Formula	Space group	System	Theory	Remark	Result
Sc2Se2S	C2/m	-	r²SCAN	-	conduction-band density-of-states effective mass 1.1 m0; Nc at 300 K 3e+19 cm⁻³; energy separation to the next conduction band 0.39 eV; effective hole mass 0.59 m0; hole density-of-states effective mass 0.73 m0; effective density of states for holes at T = 300 K 1.6e+19 cm⁻³
HoRbSe2	R-3m, rhombohedral	-	r2SCAN+rVV10	-	rubidium 4p occupation number per atom 6.0; Rb 4p-band center vs. VBM (occupied states) -10.56 eV; holmium 5d occupation number per atom 1.8; selenium 4p occupation number per atom 4.9; Se 4p-band center vs. VBM (occupied states) -1.59 eV
Ag2In2Mg5	Cmce, orthorhombic	-	r²SCAN	-	interband part of Im ε(ω) at a photon energy of 0.5 eV 142; interband part of Im ε(ω) at a photon energy of 0.75 eV 79; interband part of Im ε(ω) at a photon energy of 1 eV 56; interband part of Im ε(ω) at a photon energy of 1.25 eV 41; interband part of Im ε(ω) at a photon energy of 1.5 eV 29; interband part of Im ε(ω) at a photon energy of 2 eV 14
Cs2SiS3	C2/m	at 300 K	r2SCAN+rVV10	-	κph 0.65 W/m-K; kL (no isotope scattering) 0.66 W/m-K; lattice thermal conductivity κL for 100 nm grains 0.57 W/m-K; lattice contribution to the thermal diffusivity 0.57 mm²/s; volumetric specific heat at constant volume 1.15 MJ/(m³ K); heat-capacity-weighted anharmonic phonon linewidth as a percentage of frequency 6.4
O20Pb19Sn	P4, tetragonal	-	r²SCAN	-	computed bandgap 1.60 eV
MgF2 (100) on LaOCl (001)	-	-	r2SCAN+rVV10	-	separation work 0.38 J m-2; shortest film–substrate distance 2.32 angstrom; interface dipole Δ 0.16 eV
Bi2Se6TbTl3	C2/m, monoclinic	-	HSE	4f levels left out	computed direct band gap 1.62 eV
CoO6Si2Zn	C2/c, monoclinic	T/K = 300	r2SCAN+U	-	third- to second-order force ratio F3/F2 in percent at classical thermal displacements 14; Γ_4ph as a percentage of Γ_total for heat-carrying phonons 7; percentage of lattice thermal conductivity from wave-like tunnelling 9
Gd5Ge3C	P63/mcm	(0001) surface	RPBE	-	E_ads(C) from RPBE 2.03 eV
BrCl3Cs2I2Pb2	Amm2, orthorhombic	under +5.4% shear between [100] and [001]	GGA-PBEsol	-	lowest ω_opt(Γ) (< 0 if imaginary) 12.97 cm^-1
LaIr2Ge2	P4/nmm	-	r²SCAN	-	unscreened free-electron (Drude) plasma energy 3.82 eV; lowest principal unscreened plasma frequency 1.99 eV; lowest-energy plasmon 16.28 eV; solar absorptance at zero transmittance 45 %; daylight transmission at 10 nm thickness 29 %; width of the hyperbolic region 0.00 eV
Al4HfPd5	P4/mmm, tetragonal	-	r²SCAN	metallic, and in good metals electrons carry most of the heat	B/G 3.17; longitudinal sound velocity 5.11 km s⁻¹; shear sound velocity 2.41 km s⁻¹; average speed of sound 2.71 km s⁻¹; T_Debye 327 K; minimum lattice contribution to the thermal conductivity 0.91 W/m-K
Cu2PdSn	Pmmn	-	r²SCAN	-	computed bandgap 0.00 eV
FeK2NaO3	Cmme, orthorhombic	point defect Br_O (next to 1 Fe), 1 out of 12	mTASK	-	net spin magnetic moment per cell 1 Bohr magnetons; largest single-site spin moment (m_max) 4.046 Bohr magnetons
GeF2 (100) on RuAl2 (101)	-	-	r2SCAN+rVV10	-	separation work 1.52 J m-2; shortest film–substrate distance 1.79 angstrom; interface dipole Δ -0.721 eV
CaMg2S3	Immm	-	GGA-PBEsol	-	transverse sound velocity vt of the polycrystalline aggregate 4.151 km s⁻¹; Debye temperature from elastic constants 512.1 K